Calculated properties

compound; space group; theory; remark; result
ZrNbB2; Amm2; DFT (r2SCAN); -; magnetic moment 0.00 μB/formula unit
Li2EuGaF7; Imma; PBE+U; another spin order may be lower; magnetic moment 7.00 μB/formula unit
Pb2TiVO6; P4/mmm; SCAN; another spin order may be lower; magnetic moment per formula unit 1.0 μB
Mn2NiO3; P-3m1; DFT-PBEsol; another spin order may be lower; magnetic moment 10.40 μB per formula unit
Cr3Si4O12; P1; r²SCAN+U+rVV10; the magnetic order is undecided; magnetic moment 2.00 μB/formula unit
NiTe (nickel(II) telluride); R-3m; r²SCAN+rVV10; -; net moment 0.00 μB/formula unit
hexagonal strontium manganite; P6_3/mmc; r²SCAN+U+rVV10; -; total magnetic moment 0.00 μB/formula unit
Zn4Se3S; I-42m; hybrid DFT (HSE06); -; net magnetic moment 0.00 μB per formula unit
YBiSe3; Pnma; DFT-PBE; -; total magnetic moment 0.00 μB per formula unit
Zr4O; R-3; DFT (r2SCAN); -; total magnetic moment per formula unit 0.00 μB
CuCd2GaS4; Cm; hybrid DFT (HSE06); -; magnetic moment per formula unit 0.00 μB
MnCrI4; P2_12_12; r²SCAN+U+rVV10; -; net moment per formula unit 0.00 μB
CuZn9O10; P1; DFT (r2SCAN); the magnetic order is undecided; net magnetic moment 1.0 μB per formula unit
Cd4Sb4AsP3; C2; DFT (r2SCAN); -; magnetic moment 0.00 μB per formula unit
Y4Ga2N; I4/mmm; DFT (r2SCAN); -; magnetic moment per formula unit 0.00 μB
Mn4Se3S; P-43m; DFT (LDA); not the ground state; total magnetic moment per formula unit 18.8 μB
VMn2C2; Cmcm; DFT (r2SCAN); -; magnetic moment 0.00 μB/formula unit
cubic perovskite strontium ferrate(IV); Pm-3m; r²SCAN+rVV10; -; net moment per formula unit 3.89 μB
ZnAl2GeN4; Pmn2_1; DFT (r2SCAN); -; magnetic moment 0.00 μB per formula unit
AgCd3GaS5; P1; r²SCAN+rVV10; -; magnetic moment per formula unit 0.00 μB
Mn2PCl; P4mm; rev-vdW-DF2; -; total magnetic moment 0.00 μB per formula unit
AgCrZrS4; P2_1/m; DFT (r2SCAN); -; magnetic moment per formula unit 2.86 μB
Co6GeSi5; Pmm2; PBE+D2; another spin order may be lower; total spin moment 2.46 μB/formula unit
Ti3Cr3GaGe2; P-6; DFT (r2SCAN); -; magnetic moment 4.94 μB/formula unit
Cs4NaI3; Pm-3m; DFT (r2SCAN); -; total spin moment per formula unit 0.00 μB
La2MgNi3; P63/mmc; DFT (r2SCAN); -; net moment per formula unit 0.00 μB
Fe2OTe; P2_1/m; DFT-PBE; another spin order may be lower; total spin moment 0.85 μB/formula unit
Mn2MoS2Se4; P3m1; rVV10; another spin order may be lower; total magnetic moment 2.12 μB per formula unit
LiRhSeS; P-3m1; r²SCANh; -; net moment 0.00 μB/formula unit
Cs2WSe2S2; Pnma; DFT (r2SCAN); -; magnetic moment 0.00 μB per formula unit
LiVBr4; I4_1md; HSE03; another spin order may be lower; net magnetic moment 2.00 μB/formula unit
HfPo2Te3; Cmcm; vdW-DF3-opt2; -; total magnetic moment per formula unit 0.00 μB